At the HSE level, a V_Cd center in ordered Mg0.2Cd0.8S (space group I-4) (remark: further charges may be stable) shows an E(+4/+2) - E_VBM of 0.05 eV, an E_CBM - E(+4/+2) of 2.54 eV, an E(+2/0) - E_VBM of 0.85 eV, an E_CBM - E(+2/0) of 1.74 eV, an E(0/-2) - E_VBM of 1.30 eV and an E_CBM - E(0/-2) of 1.29 eV.
At the r²SCAN with HSE06 band edges level, a H_i center in La3Ba4F17 (space group P1) (remark: further charges may be stable) shows an E(+1/-1) - E_VBM of 4.72 eV and an E_CBM - E(+1/-1) of 3.56 eV.
According to HSE, a V_O center in Ta2Sr4O9 (space group P63/m) (crystallographic site 12i, (x, y, z) = (0.08, 0.35, 0.6)) has an E(+2/+1) - E_VBM of 3.34 eV, an E_CBM - E(+2/+1) of 2.55 eV, an E(+1/0) - E_VBM of 4.00 eV, an E_CBM - E(+1/0) of 1.90 eV, an E(0/-1) - E_VBM of 5.43 eV and an E_CBM - E(0/-1) of 0.46 eV.
At the r²SCAN+rVV10 with HSE06 band edges level, a Cu_In center in In3CuP2Te2 (space group P-4m2) (Wyckoff position 1d (0, 0, 0.5)) (remark: further charges may be stable) shows an E(0/-1) - E_VBM of 0.04 eV, an E_CBM - E(0/-1) of 0.76 eV, an E(-1/-2) - E_VBM of 0.17 eV and an E_CBM - E(-1/-2) of 0.63 eV.
At the HSE level, a H_i-W_Hf pair in monoclinic HfO2 (remark: some electrons of W_Hf–H_i(-2) may be the host's own; some electrons of W_Hf–H_i(-3) may be the host's own) shows an E(-2/-3) - E_VBM of 5.19 eV and an E_CBM - E(-2/-3) of 0.49 eV.
At the HSE level, a Pr_Hg center in beta-HgS (remark: 4f levels left out) shows an E(+1/0) - E_VBM of 0.39 eV and an E_CBM - E(+1/0) of 0.00 eV.
According to HSE, a C_N center in ZnBa3ON2 (space group P4/mmm) has an E(+1/0) - E_VBM of 0.47 eV, an E_CBM - E(+1/0) of 0.82 eV, an E(0/-1) - E_VBM of 0.82 eV and an E_CBM - E(0/-1) of 0.47 eV.
According to DD-RSH-CAM, the vanadium self-interstitial in columbite-type V2ZnO6 has an E(0/-1) - E_VBM of 2.14 eV and an E_CBM - E(0/-1) of 2.06 eV.
At the DD-RSH-CAM level, Sr on Zn's site in Sr2ZnN2 (space group I4/mmm) shows an E(+1/0) - E_VBM of 0.81 eV and an E_CBM - E(+1/0) of 1.18 eV.
At the r²SCAN with HSE06 band edges level, a F_S center in ordered Cd0.25Zn0.75S (space group P-43m) (remark: further charges may be stable) shows an E(+1/-1) - E_VBM of 2.30 eV and an E_CBM - E(+1/-1) of 0.64 eV.
At the r²SCAN with HSE06 band edges level, Al on Cd's site in AgCd2AlS4 (space group I-42m) shows an E(+1/0) - E_VBM of 2.43 eV and an E_CBM - E(+1/0) of 0.04 eV.
At the r²SCAN+rVV10 with HSE06 band edges level, a N_Te center in Al2SiTe (space group I-42d) shows an E(0/-1) - E_VBM of 0.04 eV and an E_CBM - E(0/-1) of 1.54 eV.
According to HSE, C on Ga's site next to a vacancy of N in wurtzite GaN (space group P63mc) (remark: C_Ga–v_N can rearrange into a lower defect; at or just beyond a band edge in HSE06) has an E(0/-1) - E_VBM of 3.22 eV and an E_CBM - E(0/-1) of -0.02 eV.
According to HSE, a Zn_Al-Ge_Al pair in corundum (Al2O3) has an E(+2/+1) - E_VBM of 0.10 eV, an E_CBM - E(+2/+1) of 8.01 eV, an E(+1/0) - E_VBM of 0.44 eV, an E_CBM - E(+1/0) of 7.67 eV, an E(0/-2) - E_VBM of 6.13 eV and an E_CBM - E(0/-2) of 1.98 eV.
At the r²SCAN with HSE06 band edges level, a V_N center in GaZn2O2N (space group Cmc21) (remark: further charges may be stable) shows an E(+3/+1) - E_VBM of 0.64 eV and an E_CBM - E(+3/+1) of 2.00 eV.
At the r²SCAN with HSE06 band edges level, a Mg_Pr center in Pr5Si2O17Se3F (space group P-1) (crystallographic site 2i, (x, y, z) = (0.31, 0.92, 0.14)) (remark: 4f levels left out) shows an E(0/-1) - E_VBM of 1.39 eV and an E_CBM - E(0/-1) of 4.19 eV.
At the HSE level, a W_Zn center in WZn2O4 (space group C2/c) shows an E(0/-1) - E_VBM of 1.64 eV, an E_CBM - E(0/-1) of 0.23 eV, an E(-1/-3) - E_VBM of 1.76 eV, an E_CBM - E(-1/-3) of 0.11 eV, an E(-3/-4) - E_VBM of 1.83 eV and an E_CBM - E(-3/-4) of 0.04 eV.
At the HSE level, a F_S center in GaMg2AgS4 (space group I-42m) shows an E(+1/-1) - E_VBM of 2.20 eV and an E_CBM - E(+1/-1) of 1.07 eV.
At the HSE level, Al vacancy in AgCuAl2O4 (space group P-6m2) (remark: further charges may be stable) shows an E(-1/-2) - E_VBM of 0.89 eV, an E_CBM - E(-1/-2) of 1.45 eV, an E(-2/-3) - E_VBM of 1.14 eV and an E_CBM - E(-2/-3) of 1.20 eV.
According to DD-RSH-CAM, a Cu_Cd center in wurtz-stannite CdCu2SiS4 has an E(0/-1) - E_VBM of 1.06 eV and an E_CBM - E(0/-1) of 1.94 eV.
At the HSE level, In on Zn's site in ZnAlAsSe (space group R3m) (remark: further charges may be stable) shows an E(+1/-1) - E_VBM of 2.31 eV and an E_CBM - E(+1/-1) of 0.11 eV.
At the DD-RSH-CAM level, a V_H center in C7H14ClN10NdO6 (space group P-1) (crystallographic site 2i, (x, y, z) = (0.48, 0.34, 0.74)) (remark: 4f levels left out) shows an E(+1/0) - E_VBM of 0.12 eV, an E_CBM - E(+1/0) of 7.36 eV, an E(0/-1) - E_VBM of 3.38 eV and an E_CBM - E(0/-1) of 4.10 eV.
At the DD-RSH-CAM level, an Al_Ti center in TiSi2O6 (space group C2/c) shows an E(+1/0) - E_VBM of 2.02 eV, an E_CBM - E(+1/0) of 5.42 eV, an E(0/-1) - E_VBM of 2.57 eV and an E_CBM - E(0/-1) of 4.88 eV.
At the r²SCAN with HSE06 band edges level, a Co_Mg center in Ta2MgO6 (space group Pbcn) (remark: further charges may be stable) shows an E(0/-1) - E_VBM of 4.89 eV and an E_CBM - E(0/-1) of 0.87 eV.